Simulation summary

CaYPd2Al4 in Amm2
functional: r2SCAN
bulk modulus: 78 GPa